Computed values

r²SCAN+U gives tetragonal CuPd<sub>4</sub>O<sub>5</sub> [#84] a calculated electronic band gap of 0.00 eV.
optB86b-vdW gives triclinic Ba<sub>3</sub>Hf<sub>3</sub>Sb<sub>2</sub>P<sub>4</sub> [#2] a calculated electronic band gap of 0.00 eV.
PBEsol predicts that TiTaGe2Si2 [F222] has a calculated electronic band gap of 0.00 eV.
r2SCAN predicts that rhombohedral Li<sub>6</sub>MgGa<sub>2</sub> [#166] has a calculated electronic band gap of 0.00 eV.
HISS gives trigonal Pd<sub>2</sub>SbTe<sub>3</sub> [#164] a calculated electronic band gap of 0.00 eV.
LDA predicts that Cd2Hg3S2Se3 [Cm] (-3.6% biaxial strain in the (100) plane, other dimensions held) has a calculated electronic band gap of 0.00 eV.
HSE06 predicts that K3Ir2O6 [R-3] has a calculated electronic band gap of 1.02 eV.
HSE06 gives monoclinic FeH<sub>2</sub>Br<sub>5</sub> [#11] a calculated electronic band gap of 2.56 eV.